compound; space group; functional; result
monoclinic Ba2Ir2SO3; No. 6; DFT-PBEsol; "unit cell volume 149.0 Å³; number of atoms in the cell 8"
cubic Y3ZrO; No. 221; DFT-PBEsol; "unit cell volume (5 atoms) 108.8 Å³; volume per atom 21.76 Å³"
orthorhombic GeSi5; No. 44; DFT-PBEsol; "unit cell volume 245.2 Å³; number of formula units Z 2"
alpha-quartz SiO2; P3121; non-SCC DFTB (tight binding); unit cell volume (9 atoms) 110.7 Å³
trigonal HgCd2SSe2; No. 156; MACE-MPA-0 (machine-learned potential); "unit cell volume 138.8 Å³; number of formula units Z 1; volume per atom 23.14 Å³"
rhombohedral Ca2PtAu3; No. 166; PET-OMat-S (machine-learned potential); "unit cell volume (hexagonal axes) 375.7 Å³; number of atoms in the cell 18; volume per atom 20.87 Å³"
tetragonal CaYScO4; No. 107; MACE-MPA-0 (machine-learned potential); "unit cell volume 191.1 Å³; number of atoms in the cell 14"
orthorhombic Ag7Cu; No. 69; DFT (LDA); "unit cell volume 495.2 Å³; number of atoms in the cell 32; volume per atom 15.47 Å³"